DFT results

According to PET-OMAD-S (machine-learned potential), Al₅InN₃P₃ in P3m1 has a volume of the conventional unit cell (Z = 1) of 187.8 Å³ and a volume per atom of 15.65 Å³.
According to r2SCAN, cobalt monophosphide (CoP) in Pbca has a volume of the conventional unit cell of 189.8 Å³, a number of atoms in the cell of 16 and a volume per atom of 11.86 Å³.
According to HSE06, AgGeS₇Y₃ in P6₃ has a volume of the conventional unit cell of 498.2 Å³ and a number of atoms in the cell of 24.
At the PBEsol level, wurtzite HgSe in P63mc shows a volume of the conventional unit cell (Z = 2) of 115.5 Å³.